Ti2TaZnC2 [P63/mmc, #194] by r²SCAN -> volume of the unit cell (12 atoms) 154.7 Å³
SrRh2 [Fd-3m, #227] by GGA-PBEsol -> unit cell volume (24 atoms) 442.8 Å³, volume per atom 18.45 Å³